Computed values

Q: What does HSEsol give for Tl2TeI2Br4 (I4/m)?
A: The formation energy is -0.5 eV atom⁻¹.

Task: estimate the DFT (r2SCAN) result for C15 TaBe2.
Answer: formation energy -0.2 eV atom⁻¹